Crystal	Space group	Method	Result
AuAgTe	Cmcm, orthorhombic	PBEsol	unit cell volume 293.4 Å³; number of atoms in the cell 12; volume per atom 24.45 Å³
Al₅NiCu₂Co₂	P-1, triclinic	r²SCAN	cell volume V 239.7 Å³; number of atoms in the cell 20
Pb5Zn2Se2Te5	R3m	PBEsol	unit cell volume (hexagonal axes, Z = 3) 1208 Å³
LiCoNiF6	P42nm	PBE+U	volume of the conventional unit cell (18 atoms) 198.4 Å³
Ti₃Te₂	I4/mmm, tetragonal	optB86b-vdW	volume of the unit cell (10 atoms) 215.9 Å³
LuLiSi₂O₆	R-3, rhombohedral	WC	unit-cell volume (hexagonal axes, 30 atoms) 314.0 Å³
Na₃Ca₃Sb₂Bi	P-62m, hexagonal	SCAN+rVV10	unit-cell volume 260.9 Å³; number of formula units Z 1; volume per atom 28.99 Å³
Ce₂PSe	I4₁/amd, tetragonal	r²SCAN	unit-cell volume (16 atoms) 431.5 Å³
NaV(SO4)2	C2/m	r²SCAN+U	unit cell volume (24 atoms) 295.9 Å³
ZnW₄Ta₅	P4/mmm, tetragonal	r²SCAN	volume of the unit cell 166.3 Å³; number of atoms in the cell 10
Sr₂SF₂	P-3m1, trigonal	r²SCAN+rVV10	unit cell volume (10 atoms) 204.0 Å³; volume per atom 20.40 Å³
InTe	P6₃/mmc, hexagonal	r²SCAN+rVV10	unit-cell volume (4 atoms) 119.8 Å³
Ti₃Bi₂O₉	P2₁/m, monoclinic	r²SCANh	unit-cell volume 338.2 Å³; number of formula units Z 2
AlCdAsO	Pca2₁, orthorhombic	r²SCAN+rVV10	unit cell volume (16 atoms) 298.1 Å³; volume per atom 18.63 Å³
NiCo₂RuSi₈	P4/mmm, tetragonal	r²SCAN	conventional cell volume (12 atoms) 158.5 Å³
MnAlGe	I4mm	r²SCAN	cell volume V 76.51 Å³; number of atoms in the cell 6; volume per atom 12.75 Å³
Cd₂RbCsF₆	Fm-3m, cubic	PBE	volume of the unit cell 745.1 Å³; number of formula units Z 4
SrO2	I4/mmm	PBE	unit cell volume (Z = 2) 86.88 Å³
AlGaZr₆	P-6m2, hexagonal	vdW-DF-cx	unit cell volume 162.2 Å³; number of atoms in the cell 8
VCrTlO₇	P1, triclinic	r²SCAN+U	cell volume V 159.5 Å³; number of atoms in the cell 10; volume per atom 15.95 Å³
InTiHf	P4/nmm, tetragonal	rev-vdW-DF2	unit cell volume (6 atoms) 128.7 Å³
Sc7Al9O24	Cm	r²SCAN	unit cell volume 736.0 Å³; number of atoms in the cell 80
InSc₂N₃	I4/mmm, tetragonal	PET-OMat-S (machine-learned potential)	unit cell volume (12 atoms) 144.7 Å³
δ-HfN	-	PBE	cell volume 92.54 Å³; number of atoms in the cell 8; volume per atom 11.57 Å³